Computed values

xenotime-type DyAsO$_{4}$, T = 600 K by r2SCAN meta-GGA => median free path (heat carriers) 23 nm, median speed (heat carriers) 3.1 km/s, median lifetime (heat carriers) 7.1 ps
monoclinic Bi$_{6}$ZnO$_{7}$(PO$_{4}$)$_{2}$ (space group C2, no. 5), vacancy on the zinc sublattice, at the chemical potential limit most favorable to the defect by r2SCAN with HSE06 band edges => formation energy with Fermi level at valence band top (charge +2) -0.39 eV, formation energy with Fermi level at valence band top (charge +1) 0.99 eV, formation energy with Fermi level at valence band top (charge -1) 4.23 eV, formation energy with Fermi level at valence band top (charge -2) 5.17 eV